Simulation summary

Formula & Space group & Method & Result \\
\hline
wurtzite ZnO & - & PW91 & cell volume V 49.08 Å³; number of formula units Z 2 \\
Y2Si & R-3m & DFT-PBEsol & cell volume V (hexagonal axes) 257.4 Å³; number of formula units Z 3; volume per atom 28.60 Å³ \\
AuSn3As2 & Immm & DFT (r2SCAN) & cell volume V (12 atoms) 281.9 Å³ \\
CaZnSi & P6$_3$/mmc, hexagonal & SevenNet-0 (machine-learned potential) & cell volume V 128.5 Å³; number of formula units Z 2 \\
TeSO & P-1, triclinic & r2SCAN+rVV10 & cell volume V 503.8 Å³; number of formula units Z 8 \\
NpF$_3$ & P6$_3$/mmc, hexagonal & r2SCAN+rVV10 & cell volume V (8 atoms) 105.5 Å³; volume per atom 13.19 Å³ \\
Na$_{16}$Hg$_3$Te$_8$ & R-3m, rhombohedral & r2SCAN+rVV10 & cell volume V (hexagonal axes, 81 atoms) 2517 Å³ \\
RuIrNi$_2$Cu$_8$ & I4/mmm, tetragonal & hybrid DFT (HSE06) & cell volume V 288.4 Å³; number of atoms in the cell 24; volume per atom 12.02 Å³ \\